Calculated properties

## Cs$_2$In$_3$ (I4/mmm)
r²SCAN results
formation energy: -0.31 eV/atom

## Ti$_6$MoRu (I4/mmm)
r²SCAN results
states at the Fermi level per eV per atom of its element (Ti 3d): 0.76
states at the Fermi level per eV per atom of its element (Mo 4d): 0.50
states at the Fermi level per eV per atom of its element (Ru 4d): 0.23

## Sr$_2$In$_3$GaAs$_4$ (P3m1), (01$\bar{1}$1) surface
r²SCAN results
remark: may be polar
surface energy: 0.73 J/m2

## Sr$_5$GeP$_2$ (Pnma)
HSE results
volume: 32.9 Å³/atom

## FeOCl (Pmmn)
r²SCAN+U+rVV10 results
field gradient Vzz (Cl): -8.50 ×10²¹ V/m²
field gradient's asymmetry (Cl): 0.24
quadrupole coupling size (Cl): 16.8 MHz
highest NQR line (Cl): 8.48 MHz

## crystalline NiRh/amorphous ZrO$_2$ interface, with 4.5 O/nm² at the interface
r²SCAN with HSE06 band edges results
remark: a learned potential made the glass; doubtful
hole barrier: 2.623 eV

## Rh5Cu2SiB2 (P4/mbm)
r²SCAN results
electrons per atom (filled shells, Rh 4d): 8.3
band centre from the Fermi level (filled shells, Rh 4d): -3.03 eV
electrons per atom (filled shells, Cu 3d): 9.7
band centre from the Fermi level (filled shells, Cu 3d): -2.07 eV
electrons per atom (filled shells, Si 3p): 2.7
band centre from the Fermi level (filled shells, Si 3p): -4.77 eV

## CaLaAsSe (R3m), (11$\bar{2}$0) surface, slab thickness = 12.8 Å
optB88-vdW results
remark: doubtful: it includes the strain energy of another functional's geometry
surface energy: 1.13 J/m2

## NaLiGa$_2$Si$_4$O$_{12}$ (C2)
r²SCAN results
field gradient Vzz (Na): 1.53 ×10²¹ V/m²
field gradient's asymmetry (Na): 0.08
quadrupole coupling size (Na): 3.85 MHz
highest NQR line (Na): 1.93 MHz
field gradient Vzz (Li): -0.085 ×10²¹ V/m²
field gradient's asymmetry (Li): 0.25

## RaSrCu3AmO7 (Pmm2)
r²SCAN+U results
plasma frequency: 1.53 eV
rms Fermi velocity: 1.61 ×10⁵ m/s
resistivity times mean free path: 57.3 ×10⁻¹⁶ Ω m²
lowest plasma frequency: 0.27 eV
highest plasma frequency: 2.58 eV
resistivity times mean free path along best axis: 23.6 ×10⁻¹⁶ Ω m²

## Ca$_2$Cu$_2$Zn$_{15}$ (R$\bar{3}$m)
r²SCAN results
electrons per atom (filled shells, Cu 3d): 9.8
band centre from the Fermi level (filled shells, Cu 3d): -3.03 eV
electrons per atom (filled shells, Zn 3d): 10
band centre from the Fermi level (filled shells, Zn 3d): -7.75 eV

## C$_{16}$H$_{26}$Cl$_2$N$_2$O$_{16}$ (P$\bar{1}$)
r²SCAN+rVV10 results
field gradient Vzz (N): -3.59 ×10²¹ V/m²
field gradient's asymmetry (N): 0.19
quadrupole coupling size (N): 1.77 MHz
highest NQR line (N): 1.41 MHz
field gradient Vzz (Cl): 0.88 ×10²¹ V/m²
field gradient's asymmetry (Cl): 0.98

## Ga$_5$P$_3$Se$_3$ (Pmm2), Si-for-Ga substitution, 1a site, fractional coordinates 0, 0, 0, growth limit where the defect forms most readily
r²SCAN with HSE06 band edges results
remark: further charges may be stable
formation energy with Fermi level at valence band top (charge +1): 0.01 eV
formation energy with Fermi level at valence band top (charge -1): 3.03 eV

## Li2HgGeS2Se2 (C2)
r²SCAN results
lowest optical phonon at the zone centre (negative if imaginary): 45.32 cm⁻¹
mean electronic relative permittivity: 5.950
long-wavelength refractive index (mean over directions): 2.439

## Bi$_{16}$Te$_3$ (R$\bar{3}$m)
r²SCAN+rVV10 results
electrons per atom (filled shells, Te 5p): 4.3
band centre from the Fermi level (filled shells, Te 5p): -3.15 eV

## Sc$_8$C$_3$ON$_3$ (R$\bar{3}$m)
r²SCAN results
volume: 12.7 Å³/atom